[PET-OMat-S (machine-learned potential)] Zr3C2N in P6322: unit-cell volume = 153.4 Å³, number of formula units Z = 2
[DFT-PBE] D019 VCo3: unit-cell volume (8 atoms) = 86.64 Å³
[DFT-PBEsol] WNb2MoAs4 in Pmm2: unit-cell volume (8 atoms) = 132.0 Å³, volume per atom = 16.50 Å³
[SCAN] Ruddlesden-Popper Ba2SnO4 in I4/mmm: unit-cell volume (Z = 2) = 229.5 Å³